Simulation summary

The (011) surface of NiSO4 (space group Cmcm) (slab: large) was studied in the study of adsorption in HSE06+D4 (starting from r2SCAN's structures), where its energy of adsorption of CO from the D4-corrected HSE06 hybrid functional equals -0.85 eV.